{"formula": "SrMgGe", "sg": "Pnma, No. 62", "case": "substitutional As on the Ge site, in the growth that favours it most", "xc": "r2SCAN with HSE06 band edges", "remark": "further charges may be stable", "formation energy with the Fermi level at midgap [eV]": 0.30}
{"formula": "HgCdTe2", "sg": "Pmn21", "case": "Cd on Hg's site, in the growth that favours it most", "xc": "r2SCAN+rVV10 with HSE06 band edges", "formation energy with the Fermi level at midgap [eV]": -0.01}